DFT results

* Ba4ScRe2O12 (space group R-3m): r²SCAN MFA critical temperature Tc 185 K, ΘCW 185 K, bandwidth of the spin-wave dispersion 311 meV
* RbTlCuCl4 (space group P2_1/m, monoclinic): r2SCAN+rVV10 magnitude of the Cu spin magnetic moment with spin-orbit coupling 0.56 μ_B
* Ti4Co3Rh (space group R-3m, rhombohedral): r²SCAN reflectivity (450 nm) 53 %, reflectivity (550 nm) 50 %, reflectivity (633 nm) 48 %, reflectivity (650 nm) 48 %
* Rb3UO4 (space group Cmmm, orthorhombic): r2SCAN+U c-axis electron effective mass 0.70 m_e, electron effective mass me* along the a direction 0.89 m_e, electron m* (∥ b) 1.0 m_e
* CsSiTe3 (space group Cc, monoclinic): r2SCAN+rVV10 electron band mass 1.10 m_e
* non-crystalline TiO2-Nb2O5-SiO2-WO3 (molar ratio 57.6:17.6:16.5:8.2): r2SCAN+rVV10 (remark: a learned potential made the glass) density ρ 4.065 g/cm^3, Young's modulus 80.515 GPa, mean cationic coordination number ⟨CN⟩ 5.254, bond length averaged over all bonds 1.887 Å, per-atom formation energy -2.988 eV atom⁻¹
* AgGe2AsSe6 (space group C2/c, monoclinic): r2SCAN+rVV10 E_above_hull 71 meV per atom, cohesive energy Ec 3.22 eV atom⁻¹, density ρ 5.30 g/cm^3
* Cs10MnGa9O20(OH)4 (space group P1, triclinic): HSE calculated minimum direct band gap 1.64 eV, calculated Eg^SOC 1.61 eV